Formula  Space group  Functional  Result
Hf1 Mo2 Zr1  P4/mmm  r2SCAN meta-GGA  unit cell volume 73.24 Å³; number of atoms in the cell 4
Cu1 F6 K1 Mn1  C2/c  DFT (PBEsol)  unit cell volume (Z = 4) 549.0 Å³; volume per atom 15.25 Å³
Cs2 O4 Ta1 Tl1  Imm2  r2SCAN meta-GGA  unit cell volume (16 atoms) 392.5 Å³; volume per atom 24.53 Å³
Ag1 Bi4 La2 Rh1  P-4m2  r2SCAN+rVV10  unit cell volume (8 atoms) 218.2 Å³; volume per atom 27.28 Å³
Rb2MnF4  I4/mmm  PET-OMat-S (machine-learned potential)  unit cell volume (14 atoms) 261.3 Å³; volume per atom 18.66 Å³
Ta3CN2  P63/mmc  DFT (PBEsol)  unit cell volume (Z = 2) 131.0 Å³
Au3 Ir1 Zr2  Amm2  r2SCAN meta-GGA  unit cell volume (12 atoms) 219.0 Å³; volume per atom 18.25 Å³
Au2 Ca3 Hg1 Sr3 Zn1  Amm2  DFT (PBEsol)  unit cell volume (20 atoms) 599.5 Å³
Ni3 Pd3 Pt2  Pmmm  DFT (PBEsol)  unit cell volume (8 atoms) 105.8 Å³
At4 La4 S3 Se1  Cm  rVV10  unit cell volume 897.2 Å³; number of formula units Z 2; volume per atom 37.38 Å³
Zr2S3Se  P3m1  rev-vdW-DF2  unit cell volume (6 atoms) 141.3 Å³
Au1 Bi1 O8 W2  P-1  DFT (PBEsol)  unit cell volume 166.4 Å³; number of formula units Z 1
arsenic monoselenide  Fm-3m  optB88-vdW  unit cell volume (Z = 4) 178.0 Å³
NaSbSe2  C2/c  r2SCAN+rVV10  unit cell volume 422.7 Å³; number of atoms in the cell 16
Al5 Co9 Pt1 Te2  I4mm  r2SCAN meta-GGA  unit cell volume 463.8 Å³; number of formula units Z 2
B1 Ba1 F1 O3 Zn1  P-6  DFT (PBEsol)  unit cell volume (Z = 1) 93.94 Å³
Ta3Mn2  P4/mmm  r2SCAN meta-GGA  unit cell volume 149.5 Å³; number of atoms in the cell 10; volume per atom 14.95 Å³
Al1 In1 P2  P-4m2  RPBE  unit cell volume 95.83 Å³; number of atoms in the cell 4
HfTiO4  P4/mmm  PBEsol+U  unit cell volume (6 atoms) 59.89 Å³
In1 N4 Sc1 Y2  R3m  MACE-MPA-0 (machine-learned potential)  unit cell volume (hexagonal axes, 24 atoms) 324.7 Å³
Ca2 Cd1 H6  I4/mmm  r2SCAN meta-GGA  unit cell volume (Z = 2) 205.0 Å³
GaB2Sb3  P3m1  PET-OMat-S (machine-learned potential)  unit cell volume (Z = 1) 130.9 Å³
Al1 Mn1 Nb6  Pm-3  PET-OMat-S (machine-learned potential)  unit cell volume 136.6 Å³; number of atoms in the cell 8
Os3 P8 Ru1  C2/m  PET-OMat-S (machine-learned potential)  unit cell volume (24 atoms) 357.8 Å³
LaPdZnGa2  I-4m2  PET-OMat-S (machine-learned potential)  unit cell volume 200.7 Å³; number of formula units Z 2
Al2 As2 In1 P1  Imm2  PET-MAD-S 1.6+D3(BJ) (machine-learned potential)  unit cell volume (Z = 2) 280.9 Å³
hcp metallic rhodium  -  DFT-LDA  unit cell volume (2 atoms) 26.66 Å³; volume per atom 13.33 Å³
F6 Hf1 V1  Fm-3m  DFT (PBEsol)  unit cell volume (32 atoms) 523.5 Å³; volume per atom 16.36 Å³
Ga1 Gd1 Sn2  I-42d  PBE+U  unit cell volume (32 atoms) 832.6 Å³
Ca1 In1 Pd1  P-62m  r2SCAN meta-GGA  unit cell volume 202.7 Å³; number of atoms in the cell 9
B1 Mo1 W2  Cmcm  r2SCAN meta-GGA  unit cell volume (16 atoms) 212.2 Å³; volume per atom 13.26 Å³
rhombohedral caesium germanium iodide  -  r2SCAN+D4  unit cell volume (hexagonal axes, Z = 3) 651.0 Å³